Computed values

According to PBEsol, a Ge_Ga center in Ag1 Ga1 Se4 Zn2 in Pm (1 in 4) has a substitution energy E_sub of 1.37 eV.
At the r2SCAN+rVV10 level, I4 Li1 U1 in C2/m shows a distance between the nearest lithium and iodine atoms of 3.03 Å and a distance between the nearest uranium and iodine atoms of 3.08 Å.
At the PBEsol level, the (100) surface of GdMn2Si2 in I4/mmm (3.9 Å film) shows an electron work function of 4.15 eV.
At the r2SCAN+D4 level, AlB2P2As in I-4m2 shows a hole effective mass (harmonic mean over directions) of 0.286 m₀.